First-principles data

formula  symmetry  functional  remark  result
antiperovskite Sr$_{3}$SnO  Pm$\bar{3}$m  DFT-PBE  -  unit cell volume (5 atoms) 138.9 Å³
GeSi$_{4}$C  Imm2  DFT-PBEsol  -  unit cell volume (12 atoms) 204.0 Å³
Mg$_{4}$Co  C2/c  MACE-MPA-0 (machine-learned potential)  -  unit cell volume 392.9 Å³; number of atoms in the cell 20
TiWCo$_{4}$  F$\bar{4}$3m  DFT-r2SCAN  -  unit cell volume (24 atoms) 295.7 Å³
Ba$_{6}$AgIn  P$\bar{6}$m2  MACE-MPA-0 (machine-learned potential)  -  unit cell volume 369.8 Å³; number of atoms in the cell 8
VMnFe$_{2}$  Fm$\bar{3}$m  DFT-r2SCAN  -  unit cell volume (16 atoms) 197.1 Å³; volume per atom 12.32 Å³
TiTaNb$_{2}$  Fm$\bar{3}$m  DFT-PBEsol  -  unit cell volume (Z = 4) 275.4 Å³
LiAgUTe$_{3}$  Cmcm  r2SCAN+rVV10  -  unit cell volume (24 atoms) 703.9 Å³
ScPd$_{3}$Sn  Cmcm  DFT-r2SCAN  -  unit cell volume 338.2 Å³; number of atoms in the cell 20
Pd5PtSnSi2  Pm  DFT-r2SCAN  -  unit cell volume (9 atoms) 136.9 Å³
La2FeO6  P-1  DFT-r2SCAN  -  unit cell volume 267.5 Å³; number of formula units Z 2
HfTa$_{2}$C$_{3}$  I4/mmm  DFT (LDA)  -  unit cell volume 133.9 Å³; number of atoms in the cell 12
BaPr2CuO5  P4/mbm  r2SCAN+rVV10  -  unit cell volume 265.5 Å³; number of atoms in the cell 18
NaPoS$_{2}$  I4$_{1}$/amd  DFT-r2SCAN  -  unit cell volume (Z = 4) 380.5 Å³
CoPt$_{2}$NiV$_{4}$  Pm  DFT (LDA)  doubtful  unit cell volume 99.76 Å³; number of atoms in the cell 8
Cd2Zn3O5  Cm  DFT-r2SCAN  -  unit cell volume (20 atoms) 267.1 Å³
Hf2Cu2PbSiAs2  P-4m2  DFT-PBEsol  -  unit cell volume (Z = 1) 135.2 Å³
Mg$_{5}$PdZn  P4/mmm  r2SCAN+SOC  -  unit cell volume 139.5 Å³; number of atoms in the cell 7
Rb$_{2}$SrI$_{3}$Br  Immm  r2SCAN+rVV10  -  unit cell volume (Z = 2) 681.2 Å³
Sc$_{4}$Ga$_{2}$O  I4/mmm  DFT-PBEsol  -  unit cell volume 251.9 Å³; number of atoms in the cell 14
PtFe  R$\bar{3}$m  SevenNet-l3i5 (machine-learned potential)  not the ground state  unit cell volume (hexagonal axes) 167.7 Å³; number of atoms in the cell 12; volume per atom 13.97 Å³
ScRuNiGe2  I-4m2  DFT-PBEsol  -  unit cell volume 155.4 Å³; number of formula units Z 2
K2IClF2  I4mm  SevenNet-0 (machine-learned potential)  -  unit cell volume (Z = 2) 310.5 Å³; volume per atom 25.88 Å³
SnSb$_{2}$Te$_{4}$  R$\bar{3}$m  r2SCAN+rVV10  -  unit cell volume (hexagonal axes, Z = 6) 1364 Å³